Calculated properties

When a Co dopant on a Fe site (site 2 of 4) in AlFe8Nb2Ta in P3m1 (1-in-24 replacement) is calculated with PBEsol (remark: doubtful), the density of states within about 0.4 eV of the Fermi level is 1.185 states/eV per atom, the spin polarisation near the Fermi level is -0.93 %, the net spin moment of the cell is 12.36 μB and the largest spin moment on one atom is 1.111 μB.
We ran r2SCAN on a Ru dopant on a Co site (9-fold site) in AlCoHf in P31m (1-in-9 replacement) and found that its density of states within about 0.4 eV of the Fermi level is 0.661 states/eV per atom.
When In4PN2Sb in Pm is calculated with LDA, the density of states within about 0.4 eV of the Fermi level is 0.170 states/eV per atom.
When WNbTaHfSi2 in Ama2 is calculated with SCAN+rVV10, the density of states within about 0.4 eV of the Fermi level is 0.596 states/eV per atom.
When a neutral As vacancy in Ti2NAs in R3m (28-atom cell) is calculated with HSE06, the density of states within about 0.4 eV of the Fermi level is 0.316 states/eV per atom.
When a Lu dopant on an Y site in Al9Y2Ca in R-3m (1-in-8 replacement) is calculated with HSE12, the density of states within about 0.4 eV of the Fermi level is 0.339 states/eV per atom.
When NiV3 in Pm-3n is calculated with HSE06, the density of states within about 0.4 eV of the Fermi level is 0.829 states/eV per atom.
When Fe2Nb in Fd-3m is calculated with BEEF-vdW, the density of states within about 0.4 eV of the Fermi level is 1.367 states/eV per atom, the spin polarisation near the Fermi level is -4.34 % and the largest spin moment on one atom is 1.657 μB.
We ran BEEF-vdW on A15 IrNb3 and found that its density of states within about 0.4 eV of the Fermi level is 0.780 states/eV per atom.
We ran HSE06 on a neutral Si monovacancy in Ru2LaSiAs in I4mm (25 atoms per supercell) and found that its density of states within about 0.4 eV of the Fermi level is 0.413 states/eV per atom.
When AuIn3Ag12 in Im-3m is calculated with r2SCAN, the density of states within about 0.4 eV of the Fermi level is 0.263 states/eV per atom.
When a P dopant on a S site (site 3 of 3) in WTa2S5Se in Cm (1-in-20 replacement) is calculated with HSE06+D3(BJ), the density of states within about 0.4 eV of the Fermi level is 0.324 states/eV per atom.
When Cu2Ag in Cmcm is calculated with PBEsol+SOC, the density of states within about 0.4 eV of the Fermi level is 0.305 states/eV per atom.
When BiCd2NaKSb in Cm is calculated with OFR2, the density of states within about 0.4 eV of the Fermi level is 0.101 states/eV per atom.
When Zn3IrHf4 in Pmmm is calculated with rev-vdW-DF2, the density of states within about 0.4 eV of the Fermi level is 0.542 states/eV per atom.
We ran HSE06 on CoVTa in P4/nbm and found that its density of states within about 0.4 eV of the Fermi level is 0.707 states/eV per atom.